Computed values

1. potassium lithium silver bromide KLiAgBr$_3$ (P2$_1$/m, #11): r2SCAN+rVV10 energy offset between the first and second valence bands 0.00 eV
2. Ta2Mo3 (P4/mmm): r²SCAN DOS(E$_F$) (with SOC) 0.46 per eV per atom